Calculated properties

Ti5Co4Au (P4/mmm, tetragonal) | r2SCAN | magnetisation: 0.37 T | spin polarisation at Fermi level: 51 %
LiPuSnCl6 (P-31c, trigonal) | r2SCAN+rVV10 | magnetisation: 0.24 T